First-principles data

Formula	Symmetry	Theory	Remark	Result
langasite-type BNGS	-	DFT-r2SCAN	-	total magnetic moment per formula unit 0.00 μB
MnCoRhP	P4/nmm	DFT-r2SCAN	-	net moment per formula unit 5.99 μB
BaCuFeO₃	C2/c	DFT-r2SCAN	the magnetic order is undecided	total spin moment per formula unit 0.00 μB
τ-boride Ni₂₁Sn₂B₆	-	DFT-r2SCAN	-	total spin moment 1.45 μB/formula unit
Li₂VO₂Cl	C2/m	r2SCAN+U	-	total spin moment 0.00 μB/formula unit
Cu₃InO₆	Cmmm	PBEsol+D3(BJ)	doubtful: the smearing may have much effect on the result	total spin moment per formula unit 0.00 μB
RbMgNiF6	Imma	DFT-r2SCAN	-	net moment per formula unit 0.00 μB
KCo₂S₂	I4/mmm	DFT-PBEsol	doubtful: it relaxed to a cell whose proportions differ from the given one's by over 8%; other calculations of this phase find no net moment	magnetic moment 1.63 μB/formula unit
TiTaCo₃Ir	R3m	r2SCAN+rVV10	another spin order may be lower	total magnetic moment per formula unit 3.77 μB
TlHg₂GaSe₄	P-42₁c	DFT-r2SCAN	-	magnetic moment per formula unit 0.00 μB
MgV2Cl6	C2/m	DFT (LDA)	not the ground state	magnetic moment per formula unit 6.00 μB
TaNbCo4	P-6m2	DFT-PBEsol	doubtful; another spin order may be lower	magnetic moment 0.53 μB/formula unit
GdBeScO₄	Pnma	DFT-r2SCAN	the magnetic order is undecided	total moment μ_tot 7.0 μB per formula unit
LaRh₂Cu₄	I4/mmm	DFT-r2SCAN	-	total spin moment 1.3 μB per formula unit
YbAu₃	Pmmn	DFT-r2SCAN	-	net magnetic moment 0.00 μB/formula unit
Sc₃S₄	Cmmm	r2SCAN+rVV10	-	net moment 0.00 μB/formula unit
Ce₄N₂Se₃	C2/c	DFT-r2SCAN	-	magnetic moment 3.90 μB/formula unit
Mg3In2Se6	R3	r2SCANh	-	total magnetic moment 0.00 μB per formula unit
CsInVO4	Imm2	PBE+U	-	total spin moment 0.00 μB/formula unit
Na₂MnF₄	Fmmm	mBJ	-	total magnetic moment 0.00 μB/formula unit
tungsten diarsenide	C2/m	r2SCAN+rVV10	-	magnetic moment 0.00 μB per formula unit
LuInSe₂	R-3m	r2SCAN+rVV10	-	total moment μ_tot 0.00 μB per formula unit
ZnSbTe	Pnma	DFT-r2SCAN	-	magnetic moment 0.00 μB per formula unit
Co₂PtPd	P4/mmm	DFT-r2SCAN	-	net magnetic moment 4.81 μB/formula unit